Simulation summary

C18H18Eu2N2O22 [P-1] was studied in r2SCAN+rVV10, where its mean Bader atomic volume of nitrogen equals 13.2 Å^3, its mean Bader atomic volume of hydrogen equals 3.0 Å^3, its mean Bader atomic volume of europium equals 14.3 Å^3, its mean Bader atomic volume of carbon equals 7.5 Å^3 and its mean Bader atomic volume of oxygen equals 16.0 Å^3.
Within r2SCAN, Nb4SnB2P [P-6m2] is found to have a mean Bader atomic volume of niobium of 13.6 Å^3, a mean Bader atomic volume of tin of 24.5 Å^3, a mean Bader atomic volume of boron of 12.6 Å^3 and a mean Bader atomic volume of phosphorus of 18.3 Å^3.
LaCo5P3 [Cmcm] was studied in r2SCAN, where its mean Bader atomic volume of lanthanum equals 19.5 Å^3, its mean Bader atomic volume of cobalt equals 10.8 Å^3 and its mean Bader atomic volume of phosphorus equals 14.7 Å^3.
CaBe2N2 [I4/mcm] was studied in r2SCAN, where its mean Bader atomic volume of calcium equals 11.9 Å^3, its mean Bader atomic volume of beryllium equals 1.6 Å^3 and its mean Bader atomic volume of nitrogen equals 18.6 Å^3.
Within r2SCAN+U, Sr2MnRhO6 [I4/m] is found to have a mean Bader atomic volume of strontium of 15.0 Å^3, a mean Bader atomic volume of manganese of 6.7 Å^3, a mean Bader atomic volume of rhodium of 10.5 Å^3 and a mean Bader atomic volume of oxygen of 11.5 Å^3.
Within r2SCAN, Ca2Mg3Pt2 [C2/m] is found to have a mean Bader atomic volume of calcium of 15.1 Å^3, a mean Bader atomic volume of magnesium of 11.4 Å^3 and a mean Bader atomic volume of platinum of 45.6 Å^3.
Within r2SCAN, Lu2HgO4 [C2/m] is found to have a mean Bader atomic volume of lutetium of 11.9 Å^3, a mean Bader atomic volume of mercury of 21.1 Å^3 and a mean Bader atomic volume of oxygen of 13.3 Å^3.
Within r2SCAN, Hf3TaV8 [P3m1] is found to have a mean Bader atomic volume of hafnium of 15.9 Å^3, a mean Bader atomic volume of tantalum of 20.1 Å^3 and a mean Bader atomic volume of vanadium of 15.5 Å^3.
C13H7F4N [P21] was studied in r2SCAN+rVV10, where its mean Bader atomic volume of carbon equals 9.6 Å^3, its mean Bader atomic volume of hydrogen equals 6.2 Å^3, its mean Bader atomic volume of nitrogen equals 16.2 Å^3 and its mean Bader atomic volume of fluorine equals 15.8 Å^3.
Within r2SCAN, AmZr7O16 [P1] is found to have a mean Bader atomic volume of americium of 14.9 Å^3, a mean Bader atomic volume of zirconium of 10.1 Å^3 and a mean Bader atomic volume of oxygen of 12.8 Å^3.
Within r2SCAN, Er2Ni2Al [Immm] is found to have a mean Bader atomic volume of erbium of 16.6 Å^3, a mean Bader atomic volume of nickel of 20.7 Å^3 and a mean Bader atomic volume of aluminum of 15.4 Å^3.
Within r2SCAN+rVV10, Rb3LaCe2Te6 [C2/m] is found to have a mean Bader atomic volume of rubidium of 30.2 Å^3, a mean Bader atomic volume of lanthanum of 23.9 Å^3, a mean Bader atomic volume of cerium of 23.2 Å^3 and a mean Bader atomic volume of tellurium of 53.1 Å^3.
NiGeS [Pca21] was studied in r2SCAN, where its mean Bader atomic volume of nickel equals 11.5 Å^3, its mean Bader atomic volume of germanium equals 15.3 Å^3 and its mean Bader atomic volume of sulfur equals 17.6 Å^3.
Within r2SCAN+rVV10, RbRe3Br10 [C2/m] is found to have a mean Bader atomic volume of rubidium of 27.5 Å^3, a mean Bader atomic volume of rhenium of 14.6 Å^3 and a mean Bader atomic volume of bromine of 33.4 Å^3.
AlAsS3 [C2/m] was studied in r2SCAN+rVV10, where its mean Bader atomic volume of aluminum equals 4.6 Å^3, its mean Bader atomic volume of arsenic equals 22.4 Å^3 and its mean Bader atomic volume of sulfur equals 27.2 Å^3.
C16H19I3N2 [C2/m] was studied in r2SCAN+rVV10, where its mean Bader atomic volume of carbon equals 10.0 Å^3, its mean Bader atomic volume of hydrogen equals 6.6 Å^3, its mean Bader atomic volume of nitrogen equals 11.6 Å^3 and its mean Bader atomic volume of iodine equals 49.2 Å^3.
Within r2SCAN, La2MnFeSi4 [Amm2] is found to have a mean Bader atomic volume of lanthanum of 21.4 Å^3, a mean Bader atomic volume of manganese of 13.6 Å^3, a mean Bader atomic volume of iron of 14.7 Å^3 and a mean Bader atomic volume of silicon of 20.4 Å^3.
Within r2SCAN, SrLaScO4 [Cmc21] is found to have a mean Bader atomic volume of strontium of 16.8 Å^3, a mean Bader atomic volume of lanthanum of 19.4 Å^3, a mean Bader atomic volume of scandium of 8.0 Å^3 and a mean Bader atomic volume of oxygen of 14.8 Å^3.
Within r2SCAN, LiMg3Ag [Cmcm] is found to have a mean Bader atomic volume of lithium of 3.9 Å^3, a mean Bader atomic volume of magnesium of 13.2 Å^3 and a mean Bader atomic volume of silver of 52.2 Å^3.
Cs4Re6(CN)4S9 [P-1] was studied in r2SCAN+rVV10, where its mean Bader atomic volume of cesium equals 38.4 Å^3, its mean Bader atomic volume of rhenium equals 13.2 Å^3, its mean Bader atomic volume of carbon equals 12.2 Å^3, its mean Bader atomic volume of nitrogen equals 24.2 Å^3 and its mean Bader atomic volume of sulfur equals 28.6 Å^3.
CrFe [P4/nmm] was studied in r2SCAN, where its mean Bader atomic volume of chromium equals 12.1 Å^3 and its mean Bader atomic volume of iron equals 12.6 Å^3.
Y3NiAl3Sn2 [P-62m] was studied in r2SCAN, where its mean Bader atomic volume of yttrium equals 16.5 Å^3, its mean Bader atomic volume of nickel equals 23.1 Å^3, its mean Bader atomic volume of aluminum equals 16.8 Å^3 and its mean Bader atomic volume of tin equals 35.1 Å^3.
Within r2SCAN, Pt7InAs2 [I4/mmm] is found to have a mean Bader atomic volume of platinum of 18.2 Å^3, a mean Bader atomic volume of indium of 12.7 Å^3 and a mean Bader atomic volume of arsenic of 13.1 Å^3.
Within r2SCAN+rVV10, In3GaBi [P21/m] is found to have a mean Bader atomic volume of indium of 26.1 Å^3, a mean Bader atomic volume of gallium of 20.7 Å^3 and a mean Bader atomic volume of bismuth of 33.6 Å^3.